crystal  space group  method  result
Ba₂ErPO₆  Fm3̄m, cubic  MACE-MPA-0 (machine-learned potential)  volume of the conventional unit cell (Z = 4) 519.8 Å³
Rb₃CoH₆  Fm3̄m, cubic  MS2  volume of the conventional unit cell 618.6 Å³; number of formula units Z 4
MgSn2O3  Cmcm  r2SCAN+rVV10  volume of the conventional unit cell (Z = 4) 382.6 Å³
Sr₃Y₃ScS₈  R3̄m, rhombohedral  r²SCAN  volume of the conventional unit cell (hexagonal axes, 45 atoms) 1114 Å³